[DFT-r2SCAN] Pd₈Au₂Ge (space group C2/m): mean imaginary dielectric constant ε₂ due to interband transitions at wavelengths of 800 to 2500 nm = 57
[r2SCAN+rVV10] Sc₂PTe₂ (space group R3̄m): mean imaginary dielectric constant ε₂ due to interband transitions at wavelengths of 800 to 2500 nm = 17
[DFT-r2SCAN] ScNiSn (space group Pnma): mean imaginary dielectric constant ε₂ due to interband transitions at wavelengths of 800 to 2500 nm = 21
[DFT-r2SCAN] Zr₆RuTe₂ (space group P6̄2m): mean imaginary dielectric constant ε₂ due to interband transitions at wavelengths of 800 to 2500 nm = 38
[DFT-r2SCAN] Pd6AuSb2 (space group C2/m): mean imaginary dielectric constant ε₂ due to interband transitions at wavelengths of 800 to 2500 nm = 35
[DFT-r2SCAN] Sr₂AlGe (space group P2₁/m): mean imaginary dielectric constant ε₂ due to interband transitions at wavelengths of 800 to 2500 nm = 9.1
[DFT-r2SCAN] Mg₂Au₉ (space group C2/m): mean imaginary dielectric constant ε₂ due to interband transitions at wavelengths of 800 to 2500 nm = 47
[DFT-r2SCAN] Mo₂RhPt (space group Pmm2): mean imaginary dielectric constant ε₂ due to interband transitions at wavelengths of 800 to 2500 nm = 40
[DFT-r2SCAN] Ba₂ZnGe₃ (space group Fmmm): mean imaginary dielectric constant ε₂ due to interband transitions at wavelengths of 800 to 2500 nm = 15
[DFT-r2SCAN] Ni₂GaGe₃ (space group C222₁): mean imaginary dielectric constant ε₂ due to interband transitions at wavelengths of 800 to 2500 nm = 40
[DFT-r2SCAN] ScCo₂NiC (space group P4/mmm): mean imaginary dielectric constant ε₂ due to interband transitions at wavelengths of 800 to 2500 nm = 17
[DFT-r2SCAN] Ti₃In₂Al (space group P4/mmm): mean imaginary dielectric constant ε₂ due to interband transitions at wavelengths of 800 to 2500 nm = 33